DFT results

triclinic Y6AgSi2S14 (P1, #1) by r²SCAN shifted to the HSE06 gap → calculated absorption onset relative to the band gap 0.05 eV, lowest photon energy with direct absorption coefficient α_dir ≥ 10 μm⁻¹ 0.89 eV, α_direct at λ = 589 nm 12 per μm, ideal PCE at 0.5 μm absorber thickness (direct transitions only) 20.3 %
monoclinic La2Mo3O12 (110) surface (C2/c, #15), O-terminated, with half a plane of O, MoO, half a plane of O and O beneath by r²SCAN → change in distance of the outermost O atoms from the slab midplane on relaxation 0.07 Å
tetragonal Zn3BeTe4 (I-42m, #121), zinc-on-beryllium antisite defect, defect formation energy minimized over growth conditions by r²SCAN+rVV10 with HSE06 band edges → E_form at the VBM (q = 0) 0.04 eV, E_form at the VBM (q = -1) 3.29 eV, E_form at the VBM (q = -2) 5.65 eV
C8H8CuN10O4 (P21/c) by r²SCAN+rVV10 shifted to the HSE06 gap → long-wavelength index of refraction 1.75, ε_inf 3.07, refractive index at 589 nm 1.79, optical anisotropy Δn in the long-wavelength limit 0.283, birefringence (λ = 589 nm) 0.307, Abbe number 31